Calculated properties

Crystal  Symmetry  Theory  Remark  Result
Ba$_{3}$CePu$_{2}$O$_{9}$ (barium cerium plutonium oxide)  P-3m1  r²SCAN  -  net magnetic moment per formula unit 0.00 μB
intermetallic ScAu$_{4}$Sn$_{4}$  P3m1  r²SCAN  -  total magnetic moment per formula unit 0.00 μB
Ca$_{15}$Zn$_{4}$GeO$_{20}$  P1  r²SCANh  -  net magnetic moment 0.00 μB per formula unit
La$_{16}$Ga$_{16}$O$_{47}$Se  C2  HSE06  -  net moment 0.00 μB per formula unit
SrCa$_{2}$Fe$_{6}$As$_{6}$ (strontium calcium iron arsenide)  C2/m  r²SCAN  -  net moment per formula unit 0.00 μB
InHf$_{4}$N$_{3}$ (indium hafnium nitride)  P6$_{3}$/mmc  r²SCAN  -  magnetic moment 0.00 μB per formula unit
SiH  P-3m1  r²SCAN+rVV10  -  net magnetic moment per formula unit 0.00 μB
zincblende MgSe  -  r²SCAN  -  net moment per formula unit 0.00 μB
LiY$_{2}$CuSe$_{4}$ (lithium yttrium copper selenide)  R3m  r²SCAN  -  magnetic moment 0.00 μB/formula unit
BaY$_{2}$ReN$_{5}$ (barium yttrium rhenium nitride)  I4/mcm  HSEsol  -  total magnetic moment per formula unit 0.00 μB
VCoB$_{4}$ (vanadium cobalt boride)  R-3m  r²SCAN  -  magnetic moment 0.00 μB per formula unit
intermetallic PdFe  R-3m  PBEsol  -  total spin moment per formula unit 3.16 μB
CuFe$_{2}$Si (copper iron silicide)  Fm-3m  LDA  another spin order may be lower  total spin moment per formula unit 2.15 μB
NiTa2O6  P42/mnm  HSE06  other calculations of this phase find no net moment  net moment per formula unit 2.00 μB
La7Gd9Si8O40  P1  r²SCAN  the magnetic order is undecided  magnetic moment per formula unit 7.00 μB
Ni6GaGe  P4/mmm  r²SCAN  -  magnetic moment per formula unit 1.29 μB
CrB-type ScGa  -  r²SCAN  the magnetic order is undecided  magnetic moment 0.19 μB per formula unit
AgSbS$_{2}$  Cmc2$_{1}$  r²SCAN+rVV10  -  net magnetic moment 0.00 μB/formula unit
MgFe2Se4  P222  r²SCAN+rVV10  -  total magnetic moment per formula unit 0.00 μB
Lu2Ru3Fe3Si4  P2/m  vdW-DF-cx  another spin order may be lower  magnetic moment 4.10 μB/formula unit
V2O5  C2/c  r²SCAN+rVV10  -  net magnetic moment 0.00 μB/formula unit
Ruddlesden-Popper SrLa$_{2}$Al$_{2}$O$_{7}$  I4/mmm  r²SCAN  -  magnetic moment per formula unit 0.00 μB
BaMn$_{2}$P$_{2}$ (barium manganese phosphide)  I4/mmm  BLYP  in its own antiferromagnetic order  net moment 0.00 μB per formula unit
Li2Fe5O8  P1  r²SCAN+U  -  total magnetic moment per formula unit 4.00 μB